Computed values

Mg5Zn3In3 (P1) | r²SCAN | E_form -0.05 eV per atom
sillenite TiBi₁₂O₂₀, conduction electrons | HSE06 + SOC | thermopower S with 1e+18 carriers/cm³ at room temperature -538 μV/K | thermopower S with 1e+19 carriers/cm³ at room temperature -342 μV/K | thermopower S with 1e+20 carriers/cm³ at room temperature -160 μV/K | thermopower S with 1e+21 carriers/cm³ at room temperature -44 μV/K
TmAgTe2 (P-3m1) | Boltzmann equation in r²SCAN+rVV10 | mean relative phonon linewidth at room temperature (dispersion-corrected r2SCAN) 8.1 %
BaRbAsI₆ (P312, No. 149) | r²SCAN+rVV10 | V_zz at the Rb nucleus -0.25 ×10²¹ V/m² | quadrupole asymmetry parameter for rubidium 0.00 | absolute value of the nuclear quadrupole coupling constant of rubidium 0.819 MHz | frequency of the uppermost Rb NQR line 0.410 MHz | V_zz at the Ba nucleus 5.42 ×10²¹ V/m² | quadrupole asymmetry parameter for barium 0.00
VCrB2 (Amm2), 3 + 3 superlattice | PBEsol | E_form -0.74 eV per atom
SnZrScC (P6₃mc, No. 186) | PBEsol | average DOS within approximately ±0.2 eV of the Fermi level 0.268 states/eV per atom | Hill-averaged shear modulus G_H 81.87 GPa | Hill Young's modulus E_H 199.8 GPa | C11 239.7 GPa | C12 64.86 GPa | C13 59.68 GPa
La6Ir2C (P21/c) | r²SCAN | closest La–C contact distance 2.57 Å | closest La–Ir contact distance 2.80 Å
C₁₀H₂₄N₂NiO₆ (C2, No. 5) | r²SCAN+rVV10 | V_zz at the N nucleus -6.88 ×10²¹ V/m² | quadrupole asymmetry parameter for nitrogen 0.38 | absolute value of the nuclear quadrupole coupling constant of nitrogen 3.40 MHz | frequency of the uppermost N NQR line 2.87 MHz | V_zz at the Ni nucleus -4.78 ×10²¹ V/m² | quadrupole asymmetry parameter for nickel 0.02
TaLaSbO (P4/nmm, No. 129) | WC | average volume per atom 20.9 Å3/atom
CaYRhGe2 (C2/m) | r²SCAN | ħω_p 3.05 eV | root-mean-square Fermi velocity 4.34 ×10⁵ m/s | electrical resistivity times electron MFP 25.5 ×10⁻¹⁶ Ω m² | ω_p,min 1.68 eV | plasma frequency along the direction where it is highest 4.42 eV | product of resistivity and electron mean free path along the most favourable axis 13.3 ×10⁻¹⁶ Ω m²
Pt₃Y₂GeSi₄ (P4̄m2, No. 115) | r²SCAN | unscreened free-carrier plasma energy ħω_p 4.24 eV | lowest unscreened intraband plasma energy over electric-field directions 2.72 eV | lowest plasmon excitation energy 17.77 eV | α_s (opaque sample) 43 % | visible light transmission (VLT) through a 10 nm film 23 % | width of the energy range where the principal components of Re ε differ in sign 0.00 eV
Ta4Nb4Rh (I4/mmm) | r²SCAN | Ta 5d PDOS at E_F (states/eV/Ta atom) 0.69 | Nb 4d PDOS at E_F (states/eV/Nb atom) 0.85 | Rh 4d PDOS at E_F (states/eV/Rh atom) 0.27
Sc₂AgLiSe₄ (P2/m, No. 10) | r²SCAN | energy above the ground-state hull 21 meV atom⁻¹ | cohesive energy per atom 4.36 eV per atom | density ρ 5.03 g/cc
InGaP₂ (001) (P4̄m2) [zincblende (100)] with a gallium arsenide (100) (F4̄3m) overlayer, coincidence cell 4 | r²SCAN+rVV10 | closest approach of atoms across the junction 2.38 Å
gadolinium scandate (100) (Pnma) with a VIr₃ (110) (Pm3̄m) overlayer | r²SCAN+rVV10 (remark: this method failed a lab check: work of separation) | interfacial work of separation 2.59 J m-2
Al2SbAs (I-42d) | r²SCAN+rVV10 | absolute value of the nuclear quadrupole coupling constant of antimony 15.3 MHz | frequency of the uppermost Sb NQR line 4.59 MHz | V_zz at the As nucleus 1.06 ×10²¹ V/m² | quadrupole asymmetry parameter for arsenic 0.00 | absolute value of the nuclear quadrupole coupling constant of arsenic 7.94 MHz | frequency of the uppermost As NQR line 3.97 MHz